Calculated properties

Within PET-OMat-S (machine-learned potential), rock-salt SSc in Fm-3m, #225 is found to have a unit-cell volume of 142.4 Å³ and a number of atoms in the cell of 8.

Within r2SCAN, Ruddlesden-Popper MnO4Sr2 is found to have a unit-cell volume of 178.6 Å³, a number of atoms in the cell of 14 and a volume per atom of 12.76 Å³.

Within PBEsol, CTaTi in P3m1, #156 is found to have a unit-cell volume of 39.43 Å³, a number of atoms in the cell of 3 and a volume per atom of 13.14 Å³.

Ge4Te3Se in R-3m was studied in rVV10, where its unit-cell volume (hexagonal axes) equals 1391 Å³ and its number of atoms in the cell equals 48.

GeHV3 in P4_2/mmc, #131 was studied in r2SCAN, where its unit-cell volume (Z = 2) equals 111.1 Å³ and its volume per atom equals 11.11 Å³.

Within WC, NaGeP in P63mc is found to have a unit-cell volume (6 atoms) of 130.8 Å³.

InMg6Sn in P4/mmm, #123 was studied in TPSS, where its unit-cell volume equals 179.7 Å³ and its number of atoms in the cell equals 8.

ordered Ba0.5Sr0.5Si2 in C222_1, #20 was studied in PBE, where its unit-cell volume equals 589.1 Å³ and its number of atoms in the cell equals 24.

Within HSEsol, Ca3LiO6Os in R-3c, #167 is found to have a unit-cell volume (hexagonal axes) of 774.8 Å³, a number of formula units Z of 6 and a volume per atom of 11.74 Å³.

Within r²SCAN+rVV10, Cu2O7Sr4 in P2_1/c, #14 is found to have a unit-cell volume of 354.9 Å³ and a number of formula units Z of 2.

PdSi3Y in I4mm, #107 was studied in r2SCAN, where its unit-cell volume (Z = 2) equals 172.4 Å³ and its volume per atom equals 17.24 Å³.

Within PBEsol, ordered Rb0.25K0.75IBr0.5Cl0.5 in P1, #1 is found to have a unit-cell volume of 470.4 Å³, a number of atoms in the cell of 12 and a volume per atom of 39.20 Å³.